Calculated properties

chalcopyrite AgGaTe₂ by PBEsol → unit cell volume 476.4 Å³, number of formula units Z 4